PET-MAD-S 1.6+D3(BJ) (machine-learned potential) gives C10H8BCl2N2 (space group P-1) a unit-cell volume (46 atoms) of 518.8 Å³ and a volume per atom of 11.28 Å³.
vdW-DF2 gives CsBa2SnS4Cl (space group P21/c) a unit-cell volume (Z = 4) of 1209 Å³ and a volume per atom of 33.59 Å³.